crystal & functional & remark & density ρ [g/cm3] \\
\hline
Ge30Te38Se32 glass (at.%) & r²SCAN+rVV10 & a learned potential made the glass & 4.88 \\